Simulation summary

Formula; Space group; Functional; Remark; Softest phonon mode frequency (negative if unstable) [cm⁻¹]; max. phonon frequency [cm⁻¹]
HfTeS₄; C2/m; r2SCAN+rVV10; has imaginary modes; -33; 327